Computed values

Calculations on SrPbMnO4 [C2/m] with r2SCAN+rVV10 yield a unit cell volume (Z = 4) of 362.6 Å³. Calculations on MnFe2CoNi8 [Pmm2] with PET-OMat-S (machine-learned potential) yield a unit cell volume of 133.1 Å³ and a number of atoms in the cell of 12. With MACE-MPA-0+D3(BJ) (machine-learned potential), we obtain for Ba2TaNbO7 [Cm] a unit cell volume of 454.7 Å³ and a number of formula units Z of 2. With hybrid DFT (HSE06), we obtain for La3Y3Zn3AlTl2 [Imm2] a unit cell volume (24 atoms) of 642.2 Å³. Calculations on SrEuRh4P4 [P4/mmm] with DFT (r2SCAN) yield a unit cell volume (10 atoms) of 173.0 Å³. With DFT (r2SCAN), we obtain for Pd6Ag2B [Fm-3m] a unit cell volume of 530.6 Å³ and a number of formula units Z of 4. With MACE-MPA-0 (machine-learned potential), we obtain for Mo9PtTiCu [P4mm] a unit cell volume (12 atoms) of 186.6 Å³. Calculations on BaLaTi2O6 [Fm-3m] with DFT (r2SCAN) yield a unit cell volume of 498.0 Å³ and a number of formula units Z of 4. With rVV10, we obtain for PGaO2S [P4mm] a unit cell volume of 71.49 Å³ and a number of atoms in the cell of 5. Calculations on La3IrTe2 [Fddd] with r2SCAN+rVV10 yield a unit cell volume (96 atoms) of 3040 Å³. Calculations on CoNi3Si4 [R3] with DFT (PBEsol) yield a unit cell volume (hexagonal axes) of 262.1 Å³ and a number of formula units Z of 3. Calculations on ZnWN2 [P63/mmc] with DFT (r2SCAN) yield a unit cell volume (Z = 2) of 78.64 Å³. With DFT (PBEsol), we obtain for half-Heusler TiPtGe [F-43m] a unit cell volume of 207.3 Å³, a number of atoms in the cell of 12 and a volume per atom of 17.28 Å³. With DFT (r2SCAN), we obtain for Ti2BN [Pmma] a unit cell volume (32 atoms) of 328.0 Å³. With PET-MAD-S 1.6 (machine-learned potential), we obtain for Mg3Zn3S2Te2Se2 [Cm] a unit cell volume of 607.4 Å³, a number of formula units Z of 2 and a volume per atom of 25.31 Å³. With DFT (r2SCAN), we obtain for Nb5Mo [Cmmm] a unit cell volume of 210.6 Å³, a number of formula units Z of 2 and a volume per atom of 17.55 Å³.